Simulation summary

compound  space group  system  functional  remark  result  measured
zinc oxide  -  Mn interstitial defect  r2SCAN with HSE06 band edges  further charges may be stable  unpaired electrons (charge +4) 3; unpaired electrons (charge +3) 4; unpaired electrons (charge +2) 5  -
Ag/ZnO (0001) interface  -  -  r2SCAN with HSE06 band edges  this method failed its lab check  electron barrier 0.00 eV; hole barrier 2.50 eV  Ag on ZnO: Schottky barrier for electrons 0.8 eV ((0001) face, O-terminated, n-type)
Zn2AgSc4Mg  R-3m, rhombohedral  Hg substituting for Ag, Hg doping level: 14.3%  r2SCAN  -  density of states within about 0.4 eV of the Fermi level 0.768 states/eV per atom  -
MnCrMoTi  F-43m, cubic  -  r2SCAN  -  density 7.78 g/cm³  -
AlSn16(BF4)7F28  Cm  -  r2SCAN+rVV10  -  magnetic moment 0.00 μB/atom  -
Sn4Rh3MnLa2  P-4m2, tetragonal  -  r2SCAN  -  magnetic moment 0.00 μB/atom  -
P63mc CdSe(10-10) on F-43m InP(111)A, fit 2  -  -  r2SCAN+rVV10  -  work of separation 0.924 J/m²; shortest distance across 2.51 Å; interface dipole 0.859 eV  -
AlYCa2  P4mm, tetragonal  -  r2SCAN  -  nearest neighbours (Y–Al) 3.10 Å; nearest neighbours (Ca–Al) 3.23 Å; nearest neighbours (Ca–Ca) 3.65 Å  -